DFT results

Pt3Al (space group Cmmm) | WC | DOS within ~0.2 eV of EF 0.491 states/eV per atom | mean magnitude of the group velocity on the Fermi surface 4.635 10⁵ m/s
Ti2CoZn2 (space group I4/mmm) | DFT (r2SCAN) | worst-axis ρ0λ 33.0 ×10⁻¹⁶ Ω m² | spin polarization of the current -19 %
CoB2O4 (space group C2/c) | r²SCAN+U | energy separation to the next valence band of the same spin 0.22 eV
La2Ir3ZnSb4 (space group P-4m2) | DFT (r2SCAN) | principal EFG component Vzz at the La site -3.39 ×10²¹ V/m² | asymmetry parameter η of the La EFG tensor 0.17 | La NQCC (absolute value) 16.9 MHz | La NQR frequency ν_NQR (highest line) 3.60 MHz | principal EFG component Vzz at the Zn site -3.49 ×10²¹ V/m² | asymmetry parameter η of the Zn EFG tensor 0.00
Li3AmBr6 (space group C2) | r²SCAN+rVV10 | conduction-band density-of-states effective mass 7.6 m₀ | effective density of states in the conduction band at 300 K 5.3e+20 per cm³ | E(next same-spin CB) − E(lowest CB) 3.24 eV | absolute energy difference between the majority- and minority-spin conduction band edges 2.64 eV | hole mass 4.0 m₀ | hole DOS mass mdh 2.7 m₀
monoclinic HfO2 (space group P21/c), pair made of C at the O position and an interstitial H atom | PBE0 (remark: C_O–H_i(+7) may not be converged; the host may rearrange around C_O(+6); C_O(+6) may not be converged) | binding energy (positive means attraction) for C_O^{••••••} + H_i^{•} -> (C_O–H_i)^{•••••••} -1.85 eV
Hf0.35Zr0.65Se3 (space group P21/m), randomly substituted solid solution | r²SCAN+rVV10 | E_f -1.22 eV per atom
YCoHfN3 (space group Cm) | DFT (r2SCAN) | volumetric mass density 7.39 g/cc | energy relative to competing phases 165 meV per atom | energy of cohesion 6.16 eV per atom
NiAl2GeO6 (space group R3) | r²SCAN+U | cell volume per atom 9.0 A^3/atom
Ba2SrBi2 (space group Cmc21) | r²SCAN + spin-orbit coupling (remark: The undoped crystal's own electrons and holes change the coefficient by 10 μV/K or more up to 10¹⁹ per cm³ at 900 K, and the second set's often at heavier doping and lower temperature too. Those values hang on the gap, and on giving electrons and holes the same relaxation time. r2SCAN usually makes a gap too narrow. HSE06 gives these bands a gap of 0.88 eV) | intrinsic conductivity normalised by the relaxation time τ at 600 K 0.0024 ×10¹⁸ per Ω m s | intrinsic conductivity normalised by the relaxation time τ at 900 K 0.050 ×10¹⁸ per Ω m s
PdSnAs (space group P21/c) | r²SCAN+rVV10 | E_f -0.36 eV per atom
NaBrO3 (space group P213) | DFT (r2SCAN) | principal EFG component Vzz at the Na site -0.36 ×10²¹ V/m² | asymmetry parameter η of the Na EFG tensor 0.00 | Na NQCC (absolute value) 0.907 MHz | Na NQR frequency ν_NQR (highest line) 0.453 MHz | principal EFG component Vzz at the Br site -47.2 ×10²¹ V/m² | asymmetry parameter η of the Br EFG tensor 0.00
Cs2K3TlF6 (space group C2/m) | hybrid DFT (HSE06) | calculated VBM–CBM gap 5.37 eV
MgCu4Sn (space group F-43m), +2% biaxial strain in the (001) plane | HSEsol | lowest Γ-point phonon frequency excluding acoustic modes (imaginary reported as negative) 68.64 cm⁻¹
Co2FeGeO6 (space group R3), T/K = 300 | r²SCAN+U | a-axis lattice thermal conductivity of a single 100 nm grain 9.2 W/(m K) | b-axis κph within one 100 nm crystallite 9.2 W/(m K) | single-grain lattice thermal conductivity κl (c axis, 100 nm grain) 7.3 W/(m K)
Co5Pd (space group Cmmm) | DFT (r2SCAN) | principal EFG component Vzz at the Pd site 0.85 ×10²¹ V/m² | asymmetry parameter η of the Pd EFG tensor 0.25 | Pd NQCC (absolute value) 13.5 MHz | Pd NQR frequency ν_NQR (highest line) 4.00 MHz